First-principles data

DFT (r2SCAN) predicts that HoPtSn (P-62m, hexagonal) has a vibrational entropy at 50 K of 19.2 J/(mol K), a vibrational entropy at 100 K of 53.4 J/(mol K), a vibrational entropy at 200 K of 99.6 J/(mol K), a vibrational entropy at 298 K of 128.1 J/(mol K), a vibrational entropy at 600 K of 179.7 J/(mol K) and a vibrational entropy at 1000 K of 217.8 J/(mol K).
PBEsol+DMFT predicts that Zr3RuPd2Al3 (P-62m, hexagonal) has a Sommerfeld coefficient γ of 17.622 mJ/(mol K²).
DFT (r2SCAN) predicts that Ba3Lu4O9 (R32) has a C_V,m at 50 K of 98 J/(mol K), a C_V,m at 100 K of 195 J/(mol K), a C_V,m at 200 K of 296 J/(mol K), a C_V,m at 298 K of 341 J/(mol K), a C_V,m at 600 K of 382 J/(mol K) and a C_V,m at 1000 K of 392 J/(mol K).
r²SCAN+rVV10 predicts that BaSrPtGa (R3m, rhombohedral) has an E_hull of 37 meV/atom, a cohesive energy per atom of 4.02 eV atom⁻¹, a DOS at E_F of 1.05 per eV per atom, a band-structure Sommerfeld coefficient γ_band of 9.88 mJ/(mol K²), a D_calc of 5.72 g cm⁻³ and a spin-orbit-corrected formation energy per atom of -0.671 eV atom⁻¹.